Computed values

Crystal, Space group, System, Functional, Remark, Result, experimental value
ordered In0.5Ga0.5S, "I4/mcm, No. 140", hole transport, r2SCAN + SOC, "The undoped crystal's own electrons and holes change the coefficient by 10 μV/K or more up to 10²⁰ per cm³ at 300 K, up to 10²⁰ at 600 K and up to 10²⁰ at 900 K, and the second set's often at heavier doping and lower temperature too. Those values, of which some even have their sign reversed, hang on the overlap, and on giving electrons and holes the same relaxation time. r2SCAN can close a real gap. HSE06 gives these bands no gap", thermoelectric power at room temperature and a carrier density of 1e+18 cm⁻³ 0 μV/K; thermoelectric power at room temperature and a carrier density of 1e+19 cm⁻³ 6 μV/K; thermoelectric power at room temperature and a carrier density of 1e+20 cm⁻³ 49 μV/K; thermoelectric power at room temperature and a carrier density of 1e+21 cm⁻³ 47 μV/K, -
GaZnSc2, "P4/mmm, No. 123", -, r2SCAN meta-GGA, "metallic, and in good metals electrons carry most of the heat", PBEsol Wiedemann-Franz electronic thermal conductivity κel at room temperature 33 W/mK; ratio of bulk to shear moduli (K/G) 1.65; longitudinal sound velocity vL 5.49 km/s; shear sound velocity 3.18 km/s; Debye velocity 3.53 km/s; Debye temperature 397 K; lower limit of lattice thermal conductivity 0.94 W/mK, -
TlICl2, "P6_3/mmc, No. 194", -, r2SCAN+rVV10, -, convex hull distance ΔE_hull 121 meV/atom; cohesive energy per atom 2.28 eV/atom; mass density 3.99 g/cm3; ΔEf with SOC -0.630 eV/atom, -
HfTl2Cl6, "Fm-3m, No. 225", -, r2SCAN+rVV10, -, convex hull distance ΔE_hull 0.0 meV/atom; cohesive energy per atom 3.98 eV/atom; mass density 5.49 g/cm3; ΔEf with SOC -1.791 eV/atom, density 5.25 g/cm³
Ga4SiO8, "C2/m, No. 12", "oxygen vacancy, Wyckoff site 4i, x = 0.35, y = 0, z = 0.54", r2SCAN with HSE06 band edges, further charges may be stable, 300 K emission peak width (FWHM) for capture of a VBM hole by the 0 charge state 0.66 eV, -
CaIn2O4, Cmcm, holes, r2SCAN + SOC, -, thermoelectric power at 600 K and a carrier density of 1e+18 cm⁻³ 815 μV/K; thermoelectric power at 600 K and a carrier density of 1e+19 cm⁻³ 617 μV/K; thermoelectric power at 600 K and a carrier density of 1e+20 cm⁻³ 419 μV/K; thermoelectric power at 600 K and a carrier density of 1e+21 cm⁻³ 222 μV/K, -
LaBaO, "P4/nmm, No. 129", (0 0 1) surface, r2SCAN+rVV10, -, surface energy σ 0.46 J m-2, -
Rb2(C6HO4Cl2)2(C6H2O4Cl2)·6H2O, P-1, -, r2SCAN+rVV10, -, shear modulus 11.1 GPa; elastic modulus (E) 28.5 GPa; lateral contraction ratio ν 0.29; mass density 2.22 g/cm3; modulus of hydrostatic compression 20.8 GPa; universal anisotropy 2.7, -
AlGa12Y3, "P4/mmm, No. 123", -, r2SCAN meta-GGA, -, L* (CIELAB colour) 90; a* coordinate in CIELAB color space 0.00; CIE 1976 b* coordinate 0.00; colour coordinate C* (CIELAB) 0.00, -
W2SeO5, "I4/mmm, No. 139", -, HSE06 hybrid DFT, -, "near-Fermi-level density of states (DOS, window half-width ≈ 0.4 eV) 0.273 states/eV per atom; arithmetic mean of the Voigt and Reuss shear moduli 104.7 GPa; Young's modulus (Voigt–Reuss–Hill average) 270.2 GPa; highest phonon frequency at q = 0 for the cell used in the calculation 866.0 1/cm; Poisson's ratio νH in the Hill approximation 0.290; polycrystalline longitudinal elastic wave velocity vl 7.081 km/s", -
amorphous In50Zn22Sn20Ga8 oxide, -, -, r2SCAN with HSE06's shift, a learned potential made the glass, refractive index at 633 nm 2.100, -
Nb2BiCsO7, "Pmc2_1, No. 26", "neutral cesium vacancy, 44-site supercell", HISS, -, calculated largest gap near EF 3.671 eV; calculated occupied-unoccupied gap 0.917 eV; total magnetic moment per cell 1 μB; maximum spin magnetic moment on a single atom 0.276 μB, -
CsKSnSeS2, C2/m, -, r2SCAN+rVV10, -, linear pressure coefficient of Eg 62.8 meV/GPa; calculated band gap volume deformation potential -1.07 eV; calculated hydrostatic deformation potential of the lowest direct gap (dE/d ln V) -0.16 eV; modulus of hydrostatic compression 17.0 GPa, -
ZnIr2NiSc4, "R-3m, No. 166", -, r2SCAN meta-GGA, -, unscreened intraband plasma energy 4.45 eV; lowest principal unscreened plasma frequency 4.17 eV; lowest plasmon energy 13.83 eV; LSPR quality factor −ε′/ε″ (λ = 633 nm) 0.17; solar absorptance of an opaque sample 44 %; fraction of daylight transmitted by a 10-nm-thick film 45 %, -
film of trigonal La2O2S(01-11) on monoclinic La2SiO5(10-1), -, -, r2SCAN+rVV10 with HSE06 band edges, -, valence band offset ΔEv (positive if lower in the substrate) 1.04 eV; conduction band offset ΔEc (positive if lower in the substrate) -1.12 eV, -
BaSrSbI, R3m, -, HSE06 hybrid DFT, -, E_f -1.59 eV/atom, -
ZnNi4V, "C2/m, No. 12", -, r2SCAN meta-GGA, -, hyperbolic window width 0.00 eV; average imaginary part of the interband relative permittivity (800–2500 nm) 54, -
In5Zr6Hf, "P2/m, No. 10", -, r2SCAN meta-GGA, -, incompressibility 100 GPa, -
CsLiSO3·2H2O, "Cm, No. 8", -, r2SCAN meta-GGA, -, most intense Raman peak 3435 1/cm; strongest Raman peak area as % of total spectral area 19; Raman scattering efficiency of the most intense mode 39 ×10⁻⁹ per cm per sr; total Raman efficiency S_tot 210 ×10⁻⁹ per cm per sr; isotropic average of the electronic dielectric tensor 2.39, -
Pm-3m SrTiO3(100) on Pnma Cs2S(001), -, -, r2SCAN+rVV10, -, work of separation W_sep 0.56 J m-2; shortest film–substrate distance 2.37 Å; dipole potential step across the interface 1.61 eV, -
"Cmcm InI(010) on P63/mmc BN(0001), fit 2", -, -, r2SCAN+rVV10, -, work of separation W_sep 0.288 J m-2; shortest film–substrate distance 3.38 Å; dipole potential step across the interface 0.241 eV, -
rhombohedral RhF3(01-12)/monoclinic InTaO4(010) junction, -, -, r2SCAN+rVV10, -, work of separation W_sep 1.49 J m-2; shortest film–substrate distance 2.09 Å; dipole potential step across the interface 1.45 eV, -
LaScO3/PbSnxTi1−xO3 (x = 0.5) grown on PbSn0.5Ti0.5O3(001), -, -, a dielectric-dependent hybrid + SOC, this method failed a lab check: barrier for electrons, conduction band offset ΔEc (positive if lower in the first layer) -2.135 eV, -
Ag2Al7, P-31m, "(11-20) surface, 5.1 Å film", MGGAC, -, electron work function 4.37 eV, -